{"formula": "Ti8AlC4", "sg": "I4/m", "xc": "r2SCAN", "rms vibrational amplitude of titanium in the c direction at 298 K [angstrom]": 0.059, "r.m.s. amplitude of thermal vibration of Ti transverse to the c-axis at T = 298 K [angstrom]": 0.064, "rms vibrational amplitude of aluminum in the c direction at 298 K [angstrom]": 0.084, "r.m.s. amplitude of thermal vibration of Al transverse to the c-axis at T = 298 K [angstrom]": 0.089, "rms vibrational amplitude of carbon in the c direction at 298 K [angstrom]": 0.061, "r.m.s. amplitude of thermal vibration of C transverse to the c-axis at T = 298 K [angstrom]": 0.068}